- Cu3Mn3O8 in C2/m: r2SCAN shear elastic modulus 58 GPa, tensile modulus 156 GPa
- NbMoS4 in Amm2: LDA (remark: doubtful: it includes the strain energy of another functional's geometry) ΔH_f -1.16 eV per atom